Task: estimate the r2SCAN+rVV10 with HSE06 band edges result for the orthorhombic CsCuO(110)/cubic BeSe(110) interface.
Answer: VBM of CsCuO relative to BeSe 2.55 eV and CBM of CsCuO relative to BeSe 1.40 eV

Task: estimate the r2SCAN+rVV10 with HSE06 band edges result for the cubic NaF(100)/rhombohedral RbHoSe<sub>2</sub>(10-14) interface (remark: 4f levels left out).
Answer: VBM of NaF relative to RbHoSe<sub>2</sub> -4.99 eV and CBM of NaF relative to RbHoSe<sub>2</sub> 1.29 eV

Task: estimate the r2SCAN+rVV10 with HSE06 band edges result for the cubic Li<sub>3</sub>Sb(110)/cubic BN(110) interface.
Answer: VBM of Li<sub>3</sub>Sb relative to BN 2.95 eV and CBM of Li<sub>3</sub>Sb relative to BN -1.81 eV

Q: What does r2SCAN+rVV10 with HSE06 band edges give for the cubic BAs(100)/cubic SiC<sub>2</sub>N<sub>4</sub>(100) interface, lattice match 2?
A: The VBM of BAs relative to SiC<sub>2</sub>N<sub>4</sub> is 2.14 eV and the CBM of BAs relative to SiC<sub>2</sub>N<sub>4</sub> is -1.67 eV.

Q: What does r2SCAN+rVV10 with HSE06 band edges give for Pmn21 Cu2HgSiS4(110) on I41/a BaAu2O4(100)?
A: The VBM of Cu<sub>2</sub>HgSiS<sub>4</sub> relative to BaAu<sub>2</sub>O<sub>4</sub> is 0.77 eV and the CBM of Cu<sub>2</sub>HgSiS<sub>4</sub> relative to BaAu<sub>2</sub>O<sub>4</sub> is -0.59 eV.

Task: estimate the r2SCAN+rVV10 with HSE06 band edges result for the trigonal SnSe<sub>2</sub>(0001)/corundum-type Mg<sub>4</sub>Nb<sub>2</sub>O<sub>9</sub>(0001) interface.
Answer: VBM of SnSe<sub>2</sub> relative to Mg<sub>4</sub>Nb<sub>2</sub>O<sub>9</sub> -0.0671 eV and CBM of SnSe<sub>2</sub> relative to Mg<sub>4</sub>Nb<sub>2</sub>O<sub>9</sub> -4.04 eV

Q: What does r2SCAN+rVV10 with HSE06 band edges give for the defect chalcopyrite ZnIn<sub>2</sub>Te<sub>4</sub>(100)/cubic BP(100) interface?
A: The VBM of ZnIn<sub>2</sub>Te<sub>4</sub> relative to BP is 0.248 eV and the CBM of ZnIn<sub>2</sub>Te<sub>4</sub> relative to BP is -0.256 eV.

Q: What does r2SCAN+rVV10 with HSE06 band edges give for the tetragonal Zr<sub>3</sub>GeO<sub>8</sub>(103)/tetragonal AlInP<sub>2</sub>(100) [zincblende (110)] interface?
A: The VBM of Zr<sub>3</sub>GeO<sub>8</sub> relative to AlInP<sub>2</sub> is -2.73 eV and the CBM of Zr<sub>3</sub>GeO<sub>8</sub> relative to AlInP<sub>2</sub> is 0.798 eV.

Task: estimate the r2SCAN+rVV10 with HSE06 band edges result for the trigonal Nd<sub>2</sub>O<sub>2</sub>Se(0001)/trigonal HfS<sub>2</sub>(0001) interface (remark: 4f levels left out).
Answer: VBM of Nd<sub>2</sub>O<sub>2</sub>Se relative to HfS<sub>2</sub> 1.67 eV and CBM of Nd<sub>2</sub>O<sub>2</sub>Se relative to HfS<sub>2</sub> 2.80 eV

Task: estimate the r2SCAN+rVV10 with HSE06 band edges result for F-43m ZnS(110) on Cmc21 SrBi2Ta2O9(100), fit 2.
Answer: VBM of ZnS relative to SrBi<sub>2</sub>Ta<sub>2</sub>O<sub>9</sub> 1.41 eV and CBM of ZnS relative to SrBi<sub>2</sub>Ta<sub>2</sub>O<sub>9</sub> 1.08 eV

Task: estimate the r2SCAN+rVV10 with HSE06 band edges result for P42/nmc ZrO2(101) on Imma Zn2SnO4(101) [spinel (111)], fit 2.
Answer: VBM of ZrO<sub>2</sub> relative to Zn<sub>2</sub>SnO<sub>4</sub> -0.888 eV and CBM of ZrO<sub>2</sub> relative to Zn<sub>2</sub>SnO<sub>4</sub> 1.99 eV

Task: estimate the r2SCAN+rVV10 with HSE06 band edges result for the cubic ZrO<sub>2</sub>(110)/rhombohedral AlF<sub>3</sub>(01-12) interface.
Answer: VBM of ZrO<sub>2</sub> relative to AlF<sub>3</sub> 7.70 eV and CBM of ZrO<sub>2</sub> relative to AlF<sub>3</sub> 1.95 eV